Computed values

## Tl5CeSe4 [C2/m]
r2SCAN+rVV10 results
ΔE_f: -0.87 eV/atom

## Sc3InS6 [R3], tin substitutional on indium
r2SCAN with HSE06 band edges results
ZPL for capture of a valence-band hole (initial charge state 0): 1.59 eV
relaxation energy E_rel (hole capture, initial charge 0): 0.36 eV
average phonon energy for hole capture in charge state 0: 36 meV
lower-bound estimate of the Huang–Rhys parameter S for hole trapping in charge state 0: 10.1
classical energy barrier for hole capture by multiphonon emission at charge 0: 1.06 eV
emission maximum assuming radiative hole capture by a center of charge 0: 1.23 eV